First-principles data

At the PET-OMAD-S (machine-learned potential) level, MgBeSi2As2P2 [C2] shows a conventional cell volume (Z = 2) of 315.9 Å³.
According to optB86b-vdW, ZrNbMoN3 [P-3m1] has a conventional cell volume (Z = 2) of 130.6 Å³.
At the hybrid DFT (HSE06) level, Fe3RuPt4 [I4/mmm] (remark: not the ground state) shows a conventional cell volume (Z = 2) of 228.6 Å³ and a volume per atom of 14.29 Å³.
According to r2SCAN+rVV10, Cd2HgSe3 [Cm] has a conventional cell volume of 343.1 Å³ and a number of formula units Z of 2.
At the AM05 level, SrLaI5 [C2/c] shows a conventional cell volume of 1078 Å³ and a number of formula units Z of 4.
At the DFT (PBEsol) level, manganese tetraboride [Pnnm] shows a conventional cell volume of 71.11 Å³ and a number of formula units Z of 2.
According to HSE06+D3, ZnBr2 [Ibam] has a conventional cell volume of 359.9 Å³ and a number of formula units Z of 4.
According to DFT (r2SCAN), Ta3TiCo2 [Fmm2] has a conventional cell volume (Z = 4) of 361.8 Å³.